{"compound": "Ca2Zn3Ge (010) surface", "space_group": "No. 26", "system": "7.7-Å-thick slab", "method": "hybrid DFT (HSE06)", "workfunction [eV]": 2.7}
{"compound": "Cu3FeRh4O9", "space_group": "No. 187", "method": "r2SCAN+U", "remark": "the magnetic order is undecided", "largest atomic magnetic moment [μB]": 3.64, "μ_0M_s [T]": 0.00}
{"compound": "junction between La0.5Bi0.5Al0.25Sc0.75O3 and KTaO3, (001) orientation, at the in-plane lattice constant of SrTiO3", "method": "a dielectric-dependent hybrid+SOC", "remark": "this method failed a lab check: barrier for electrons", "conduction-band edge of KTaO3 above that of La0.5Bi0.5Al0.25Sc0.75O3 [eV]": -0.980}
{"compound": "OsBe3", "space_group": "No. 139", "method": "DFT (r2SCAN)", "energy above the convex hull [meV/atom]": 8, "atomisation energy per atom [eV/atom]": 5.20, "crystal density [g/cc]": 9.54, "ΔE_f with SOC [eV/atom]": -0.316}
{"compound": "BaSn2S3", "space_group": "No. 11", "method": "r2SCAN and r2SCAN+rVV10", "largest ω_LO among the polar modes [1/cm]": 333}
{"compound": "Ba4Bi3SbO12", "space_group": "No. 12", "system": "hole carriers", "method": "r2SCAN+SOC", "remark": "The undoped crystal's own electrons and holes change the coefficient by 10 μV/K or more up to 10¹⁸ per cm³ at 900 K, and the second set's often at heavier doping and lower temperature too. Those values hang on the gap, and on giving electrons and holes the same relaxation time. r2SCAN usually makes a gap too narrow. HSE06 gives these bands a gap of 1.33 eV", "Seebeck coefficient S at T = 300 K and doping concentration 1e+18 cm⁻³ [uV/K]": 625, "Seebeck coefficient S at T = 300 K and doping concentration 1e+19 cm⁻³ [uV/K]": 427, "Seebeck coefficient S at T = 300 K and doping concentration 1e+20 cm⁻³ [uV/K]": 232, "Seebeck coefficient S at T = 300 K and doping concentration 1e+21 cm⁻³ [uV/K]": 67}
{"compound": "BaCuAs", "space_group": "No. 194", "method": "HSE06+SOC", "intrinsic σ/τ along the a axis at 300 K [×10¹⁸ per Ω m s]": 0.25, "intrinsic σ/τ along the a axis at 600 K [×10¹⁸ per Ω m s]": 1.7, "intrinsic σ/τ along the a axis at 900 K [×10¹⁸ per Ω m s]": 4.4, "intrinsic c-axis conductivity per unit relaxation time (σ_c/τ) at T = 300 K [×10¹⁸ per Ω m s]": 0.081, "intrinsic c-axis conductivity per unit relaxation time (σ_c/τ) at T = 600 K [×10¹⁸ per Ω m s]": 0.62, "intrinsic c-axis conductivity per unit relaxation time (σ_c/τ) at T = 900 K [×10¹⁸ per Ω m s]": 1.6}
{"compound": "Y3MgNi8", "space_group": "R3m", "method": "DFT (r2SCAN)", "mean net atomic charge of Y from Bader analysis [e]": 1.50, "mean net atomic charge of Mg from Bader analysis [e]": 1.52, "mean net atomic charge of Ni from Bader analysis [e]": -0.75}
{"compound": "monoclinic aluminum niobate", "system": "Mg(Al)", "method": "r2SCAN with HSE06 band edges", "ZPL of the conduction-band-to-defect transition (initial charge state 0) [eV]": 4.09, "Franck-Condon shift d_FC for capture of an electron by a center of charge 0 [eV]": 1.25, "mean phonon energy E_ph for capture of an electron by the 0 charge state [meV]": 72, "lower limit on the Huang–Rhys factor for electron capture by a center of charge 0": 17.3, "classical barrier for electron capture by multiphonon emission at a center of charge 0 [eV]": 1.60, "peak emission energy E_em for electron capture at charge 0 (if radiative) [eV]": 2.83}
{"compound": "Mg5CuAg4", "space_group": "No. 123", "method": "DFT (r2SCAN)", "atomic volume [A^3/atom]": 17}
{"compound": "BiSbTe3", "space_group": "No. 10", "system": "hole carriers", "method": "r2SCAN+SOC", "remark": "The undoped crystal's own electrons and holes change the coefficient by 10 μV/K or more up to 10¹⁹ per cm³ at 300 K, up to 10²⁰ at 600 K and up to 10²⁰ at 900 K, and the second set's often at heavier doping and lower temperature too. Those values hang on the gap, and on giving electrons and holes the same relaxation time. r2SCAN usually makes a gap too narrow. HSE06 gives these bands a gap of 0.12 eV", "Seebeck coefficient S at T = 300 K and doping concentration 1e+18 cm⁻³ [uV/K]": 176, "Seebeck coefficient S at T = 300 K and doping concentration 1e+19 cm⁻³ [uV/K]": 271, "Seebeck coefficient S at T = 300 K and doping concentration 1e+20 cm⁻³ [uV/K]": 120}
{"compound": "MgPt6Al8", "space_group": "No. 148", "method": "DFT (r2SCAN)", "platinum 5d occupation number per atom": 9.1, "centre of gravity of the occupied Pt 5d states with respect to the Fermi energy [eV]": -4.20, "aluminum 3p occupation number per atom": 2.2, "centre of gravity of the occupied Al 3p states with respect to the Fermi energy [eV]": -4.06}
{"compound": "BaSrCa2Zn", "space_group": "No. 123", "method": "DFT (r2SCAN)", "absorption cross section per particle volume (C_abs/V) for a small sphere immersed in water, 400 to 700 nm [μm²/μm³]": 54, "absorption cross section per particle volume (C_abs/V) for a small sphere immersed in water, 700 to 1350 nm [μm²/μm³]": 8.9}
{"compound": "CoAl", "space_group": "P6/mmm", "method": "EAM (force field)", "lowest Γ-point phonon frequency excluding acoustic modes (imaginary reported as negative) [1/cm]": -148.0}
{"compound": "Ca2NbWN5", "space_group": "No. 36", "method": "DFT (r2SCAN)", "calculated lowest direct bandgap [eV]": 2.25, "calculated energy gap including spin-orbit interaction [eV]": 2.07}
{"compound": "MgTaN2", "space_group": "P4/mmm", "method": "DFT (r2SCAN)", "density of electronic states g(E) within roughly 0.2 eV on either side of the Fermi level [states/eV per atom]": 0.174, "avg. Fermi velocity v_F [10⁵ m/s]": 9.637, "intraband plasma frequency ω_p (isotropic average) [eV]": 6.808, "in-plane Drude plasma frequency [eV]": 6.957, "Drude ħω_p (c-axis component) [eV]": 6.499, "orientationally averaged ρλ figure of merit [10⁻¹⁶ Ω m²]": 11.06}
{"compound": "KLa2NbO6", "space_group": "No. 12", "system": "for T = 300 K", "method": "DFT (r2SCAN)", "50% thermal conductivity accumulation frequency at 100 nm grain size [1/cm]": 62, "90% thermal conductivity accumulation frequency at 100 nm grain size [1/cm]": 228}
{"compound": "CsZnBi", "space_group": "No. 194", "method": "r2SCAN+rVV10", "incompressibility [GPa]": 24}
{"compound": "Hf2FePtSb2", "space_group": "I-42d", "system": "at 300 K", "method": "DFT (r2SCAN)", "50% thermal conductivity accumulation frequency at 100 nm grain size [1/cm]": 70, "90% thermal conductivity accumulation frequency at 100 nm grain size [1/cm]": 146}
{"compound": "Y8C3O", "space_group": "R-3m", "method": "r2SCAN+rVV10", "average Bader volume of Y [Å^3]": 20.1, "average Bader volume of C [Å^3]": 20.7, "average Bader volume of O [Å^3]": 14.7}
{"compound": "hexagonal Ru (10-10)/cubic GaP (100) interface", "method": "r2SCAN+rVV10", "shortest film–substrate distance [Å]": 2.28, "interface dipole Δ [eV]": -0.624}
{"compound": "W2Cu", "space_group": "Fmmm", "method": "DFT-LDA", "remark": "without LO-TO splitting", "highest-frequency Γ mode without LO–TO splitting [1/cm]": 234}
{"compound": "Mg3IrO6", "space_group": "R3", "system": "u: 4.7, double counting: following, bands: pbesol, kelvin: 600", "method": "PBEsol+DMFT at 600 K with U = 4.7 eV", "percentage of magnetic-ion-derived states at the poorer edge of the DMFT gap E_g, reported as 0 if E_g is zero or set by a wide band [%]": 44}
{"compound": "PtTe3", "space_group": "P-3m1", "system": "(0001) surface", "method": "r2SCAN+rVV10", "γ_surf [J/m2]": 0.3}
{"compound": "CdP2 (cadmium diphosphide)", "space_group": "No. 160", "method": "DFT-LDA", "formation energy per atom [eV/atom]": 0.1}
{"compound": "MgZnSeS", "space_group": "No. 160", "system": "hole carriers", "method": "HSE06+SOC", "peak τ-scaled power factor σS²/τ at 300 K [×10¹⁰ W/(m K² s)]": 5.6, "peak τ-scaled power factor σS²/τ at 600 K [×10¹⁰ W/(m K² s)]": 17, "peak τ-scaled power factor σS²/τ at 900 K [×10¹⁰ W/(m K² s)]": 33}
{"compound": "Y2ZrRh2", "space_group": "Immm", "method": "DFT (r2SCAN)", "yttrium 4d occupation number per atom": 1.9, "centre of gravity of the occupied Y 4d states with respect to the Fermi energy [eV]": -1.98, "zirconium 4d occupation number per atom": 3.0, "centre of gravity of the occupied Zr 4d states with respect to the Fermi energy [eV]": -2.15, "rhodium 4d occupation number per atom": 8.4, "centre of gravity of the occupied Rh 4d states with respect to the Fermi energy [eV]": -2.79}
{"compound": "MgBi4O8", "space_group": "No. 1", "system": "As(Bi) (site 3 of 4), 1-in-8 replacement", "method": "r2SCAN0", "remark": "doubtful", "calculated largest spacing between adjacent energy levels near the Fermi level [eV]": 3.233}
{"compound": "Li4Ca3Si2N6", "space_group": "No. 12", "method": "DFT (r2SCAN)", "percentage of the positive CTE contribution offset by negative-Grüneisen modes at 300 K (r2SCAN) [%]": 0.00, "r2SCAN full-QHA average linear CTE at 300 K [10⁻⁶/K]": 12.8, "relaxation strength for thermoelastic damping (TED) at 300 K from r2SCAN [parts per thousand]": 15.58}
{"compound": "Cd3ZnSe3Te", "space_group": "Pm", "method": "DFT-LDA", "calculated E_g [eV]": 0.4}
{"compound": "Ca2UPuP4", "space_group": "No. 10", "method": "DFT (r2SCAN)", "atomic volume [A^3/atom]": 24}
{"compound": "78.8SnO2-15.8In2O3-5.5Al2O3 glass (mol%)", "method": "r2SCAN+rVV10", "remark": "a learned potential made the glass", "volumetric mass density [g/cc]": 6.40}